tetragonal AgAlO₂ (No. 122)
functional: PET-OMAD-S (machine-learned potential)
lowest optical phonon at the zone centre (negative if imaginary): 66.31 cm⁻¹
mean linear thermal expansion coefficient at 300 K: 4.644 10⁻⁶/K
mean Grüneisen parameter at 300 K: 0.680
heat capacity at constant pressure at 300 K: 76.04 J/(mol K)
entropy at 298.15 K: 97.80 J/(mol K)

monoclinic Nb₂V₂C₃ (No. 12)
functional: DFT (r2SCAN)
energy above hull: 6 meV/atom
cohesive energy: 7.09 eV/atom
states at Fermi level: 0.50 per eV per atom
unenhanced Sommerfeld coefficient: 8.19 mJ/(mol K²)
density: 6.73 g/cm³

orthorhombic La₂Pt₄Al₅ (No. 69)
functional: DFT (r2SCAN)
energy above hull: 84 meV/atom
cohesive energy: 5.49 eV/atom
states at Fermi level: 0.34 per eV per atom
unenhanced Sommerfeld coefficient: 8.7 mJ/(mol K²)
density: 9.28 g/cm³
formation energy with spin-orbit coupling: -1.061 eV/atom

monoclinic W₂Mo₈Cr (No. 12)
functional: DFT (r2SCAN)
energy above hull: 56 meV/atom
cohesive energy: 5.81 eV/atom
states at Fermi level: 0.52 per eV per atom
unenhanced Sommerfeld coefficient: 13.4 mJ/(mol K²)
density: 11.65 g/cm³
formation energy with spin-orbit coupling: 0.057 eV/atom

monoclinic TlSbP₂S₆ (No. 4)
functional: r2SCAN+rVV10
isochoric heat capacity (50 K): 77 J/(mol K)
isochoric heat capacity (100 K): 134 J/(mol K)
isochoric heat capacity (200 K): 191 J/(mol K)
isochoric heat capacity (298 K): 216 J/(mol K)
isochoric heat capacity (600 K): 240 J/(mol K)
isochoric heat capacity (1000 K): 246 J/(mol K)

tetragonal RhAg₃Zn₄ (No. 123)
functional: PBEsol+DMFT
electronic heat capacity coefficient γ: 5.360 mJ/(mol K²)

monoclinic La₂Zr₃Ge₄ (No. 14)
functional: DFT (r2SCAN)
energy above hull: 3 meV/atom
cohesive energy: 5.43 eV/atom
states at Fermi level: 0.61 per eV per atom
unenhanced Sommerfeld coefficient: 12.87 mJ/(mol K²)
density: 6.89 g/cm³

rhombohedral Ce₅Sm₃N₈ (No. 166)
functional: DFT (r2SCAN)
energy above hull: 2 meV/atom
states at Fermi level: 0.70 per eV per atom
unenhanced Sommerfeld coefficient: 26.4 mJ/(mol K²)
density: 8.07 g/cm³
net moment without the 4f moments of Sm: 0.00 μB per formula unit

La2Y (R-3m)
functional: DFT (r2SCAN)
energy above hull: 47 meV/atom
cohesive energy: 3.95 eV/atom
unenhanced Sommerfeld coefficient: 8.31 mJ/(mol K²)
density: 5.54 g/cm³

monoclinic YPaSe₄ (No. 12)
functional: r2SCAN+rVV10
isochoric heat capacity (50 K): 57.6 J/(mol K)
isochoric heat capacity (100 K): 108.6 J/(mol K)
isochoric heat capacity (200 K): 137.4 J/(mol K)
isochoric heat capacity (298 K): 144.0 J/(mol K)
isochoric heat capacity (600 K): 148.2 J/(mol K)
isochoric heat capacity (1000 K): 149.4 J/(mol K)

AgIn3P2Se2 (P-4m2)
functional: r2SCAN+rVV10
isochoric heat capacity (50 K): 75.2 J/(mol K)
isochoric heat capacity (100 K): 128.0 J/(mol K)
isochoric heat capacity (200 K): 172.0 J/(mol K)
isochoric heat capacity (298 K): 186.4 J/(mol K)
isochoric heat capacity (600 K): 196.0 J/(mol K)
isochoric heat capacity (1000 K): 198.4 J/(mol K)

rhombohedral Ni₅CoS₈ (No. 166)
functional: r2SCAN, harmonic, at constant volume
harmonic heat capacity at 298 K by r2SCAN: 301 J/(mol K)

monoclinic CuNiV₄O₁₂ (No. 5)
functional: r2SCAN, quasi-harmonic to first order, at constant pressure, with the electrons' part, if any
heat capacity at constant pressure at 300 K by r2SCAN: 329 J/(mol K)

rhombohedral Fe₃V(PO₄)₆ (No. 146)
functional: r2SCAN+U
energy above hull: 130 meV/atom
states at Fermi level: 0.27 per eV per atom
unenhanced Sommerfeld coefficient: 22.1 mJ/(mol K²)
density: 2.95 g/cm³

cubic CrRh₃ (No. 221)
functional: DFT (r2SCAN)
isochoric heat capacity (50 K): 19.2 J/(mol K)
isochoric heat capacity (100 K): 59.2 J/(mol K)
isochoric heat capacity (200 K): 86.8 J/(mol K)
isochoric heat capacity (298 K): 93.6 J/(mol K)
isochoric heat capacity (600 K): 98.0 J/(mol K)
isochoric heat capacity (1000 K): 99.2 J/(mol K)

hexagonal Mn₃ZnC₂ (No. 194)
functional: DFT (r2SCAN)
energy above hull: 73 meV/atom
cohesive energy: 4.42 eV/atom
states at Fermi level: 0.36 per eV per atom
unenhanced Sommerfeld coefficient: 5.10 mJ/(mol K²)
density: 6.72 g/cm³